{"compound": "Ba₂SrAg₂", "space_group": "P4/mbm, No. 127", "method": "BEEF-vdW", "electronic density of states near the Fermi level (within about 0.4 eV) [states/eV per atom]": 0.796}
{"compound": "ZrNbFe2P2", "space_group": "Pmn21", "method": "AM05", "remark": "doubtful: the average over energy may be far from the value at the Fermi level itself, and can even change the other way", "electronic density of states near the Fermi level (within about 0.4 eV) [states/eV per atom]": 0.657}
{"compound": "MnNi₃", "space_group": "P6₃/mmc, No. 194", "system": "Co dopant on a Mn site (CoMn), 1 out of 6", "method": "AM05", "electronic density of states near the Fermi level (within about 0.4 eV) [states/eV per atom]": 1.218, "spin polarization near the Fermi level [%]": -11.18, "total spin moment ms of the cell [μ_B]": 28.75, "maximum local spin moment [μ_B]": 3.212}
{"compound": "Mg₄Pt₃AuGa₂", "space_group": "C2, No. 5", "method": "optB88-vdW", "electronic density of states near the Fermi level (within about 0.4 eV) [states/eV per atom]": 0.316}
{"compound": "SrCa₁₁", "space_group": "P4/mmm, No. 123", "system": "Ba dopant on a Ca site (BaCa) (site 3 of 5), 1 out of 22", "method": "AM05", "electronic density of states near the Fermi level (within about 0.4 eV) [states/eV per atom]": 1.166}
{"compound": "IrRhPt₁₀", "space_group": "C2/m, No. 12", "system": "+3% biaxial strain parallel to (001)", "method": "v2-sregTM", "electronic density of states near the Fermi level (within about 0.4 eV) [states/eV per atom]": 1.527}
{"compound": "BaSi₂", "space_group": "Cmmm, No. 65", "method": "SOGGA", "electronic density of states near the Fermi level (within about 0.4 eV) [states/eV per atom]": 0.516}
{"compound": "V2Te", "space_group": "P4/nmm", "method": "HSE06+D3(BJ)", "electronic density of states near the Fermi level (within about 0.4 eV) [states/eV per atom]": 0.542}
{"compound": "AgCuAl4", "space_group": "P3m1", "method": "r2SCAN+D3(BJ)", "electronic density of states near the Fermi level (within about 0.4 eV) [states/eV per atom]": 0.298}
{"compound": "YAlC", "space_group": "Cmcm, No. 63", "method": "r2SCAN+SOC", "electronic density of states near the Fermi level (within about 0.4 eV) [states/eV per atom]": 0.133}
{"compound": "Ti3Pd5", "space_group": "P4/mmm", "system": "Be substituting for Pd (next to 2 Pd and 8 Ti), 20% Be", "method": "LDA", "electronic density of states near the Fermi level (within about 0.4 eV) [states/eV per atom]": 0.539}
{"compound": "Pd₂SO", "space_group": "Fmmm, No. 69", "method": "LDA", "electronic density of states near the Fermi level (within about 0.4 eV) [states/eV per atom]": 0.281, "ΔE_mix vs. P42/mmc PdO and P42/mmc PdS [meV per atom]": 74.08}
{"compound": "In5BP6", "space_group": "C2/m", "system": "at 20 GPa", "method": "PBEsol", "electronic density of states near the Fermi level (within about 0.4 eV) [states/eV per atom]": 0.341}
{"compound": "La3In4Ge", "space_group": "I4/mcm", "system": "Sb substituting for Ge, 1 in 4", "method": "HSE06", "electronic density of states near the Fermi level (within about 0.4 eV) [states/eV per atom]": 0.495}
{"compound": "ZrRuNiIn", "space_group": "F-43m", "system": "V substituting for Zr, 1 in 8", "method": "HSE06", "electronic density of states near the Fermi level (within about 0.4 eV) [states/eV per atom]": 0.567}
{"compound": "Ni₁₂AlSi₃", "space_group": "P4/mmm, No. 123", "method": "optB86b-vdW", "electronic density of states near the Fermi level (within about 0.4 eV) [states/eV per atom]": 0.798}